Calculations on CdAlSbS (R3m) with r2SCAN+rVV10 yield a G-modulus of 24.4 GPa, a tensile modulus of 64.1 GPa, a ν of 0.31, a density of 4.51 g/cm³, a modulus of hydrostatic compression of 57.5 GPa and an A^U of 0.86.
With DFT-r2SCAN, we obtain for magnesium orthogermanate (Fd-3m) a G-modulus of 109 GPa and a tensile modulus of 271 GPa. Experimentally, Mg2GeO4 (Fd-3m) has a shear modulus of 110 GPa (spinel, single crystal, 298 K).
With r2SCAN+rVV10, we obtain for Zr5As2Te4 (C2/m) a G-modulus of 43 GPa and a tensile modulus of 108 GPa.
With r2SCAN+U, we obtain for VB$_{2}$O$_{4}$ (C2/c) a G-modulus of 132 GPa and a tensile modulus of 325 GPa.
Calculations on Sr$_{2}$Au (Pnnm) with DFT-r2SCAN yield a G-modulus of 10.8 GPa, a tensile modulus of 28.0 GPa, a ν of 0.29, a density of 4.95 g/cm³, a modulus of hydrostatic compression of 22.4 GPa and an A^U of 0.43.
Calculations on Sr$_{7}$Ga$_{16}$CrTe$_{16}$Se$_{16}$ (P2) with DFT-r2SCAN yield a G-modulus of 17 GPa and a tensile modulus of 41 GPa.
With r2SCAN+U, we obtain for Ni$_{2}$P$_{3}$O$_{10}$ (P2$_{1}$/m) a G-modulus of 54.4 GPa, a tensile modulus of 139 GPa, a ν of 0.27, a density of 3.63 g/cm³, a modulus of hydrostatic compression of 100 GPa and an A^U of 0.67.
With DFT-r2SCAN, we obtain for Pt$_{3}$Au$_{2}$Ga$_{2}$ (R-3m) a G-modulus of 25.1 GPa, a tensile modulus of 71.7 GPa, a ν of 0.43, a density of 16 g/cm³, a modulus of hydrostatic compression of 158 GPa and an A^U of 1.3.